DFT results

formula  symmetry  method  calculated optical absorption onset relative to E_g [eV]  optical absorption edge at 10 μm⁻¹ (direct transitions only) [eV]  α at 589 nm (direct transitions only) [per μm]  η_max of an ideal 0.5 μm thick solar cell (direct transitions only) [%]
orthorhombic La2CuTiS5 (lanthanum copper titanium sulfide)  #36  r²SCAN shifted to the HSE06 gap  0.21  1.92  7.5  26.5
orthorhombic Ra2UO4 (radium uranium oxide)  #55  r²SCAN+U shifted to the HSE06 gap  0.15  3.01  1.9  23.7
monoclinic KV5Se8 (potassium vanadium selenide)  #8  r²SCAN shifted to the HSE06 gap  0.06  1.16  29  27.3
monoclinic Rb2YScTe4 (rubidium yttrium scandium telluride)  #10  r²SCAN+rVV10 shifted to the HSE06 gap  0.60  2.57  0.40  14.1
BePo  P63mc  r²SCAN shifted to the HSE06 gap + SOC  0.35  2.96  2.2  20.2
Na3LiCe2S6  C2/m  r²SCAN shifted to the HSE06 gap  0.12  2.67  0.00  10.7
monoclinic K2Sn2Se5 (potassium tin selenide)  #15  r²SCAN+rVV10 shifted to the HSE06 gap  0.29  2.40  3.2  20.6
trigonal Ba3ZnNp2O9 (barium zinc neptunium oxide)  #164  r²SCAN shifted to the HSE06 gap  0.06  4.89  0.00  8.0